Simulation summary

compound  symmetry  functional  average atomic basin volume of strontium from Bader analysis [Å^3]  average atomic basin volume of platinum from Bader analysis [Å^3]  average atomic basin volume of indium from Bader analysis [Å^3]
SrPt2In  Pmma  r²SCAN  18.8  21.9  28.3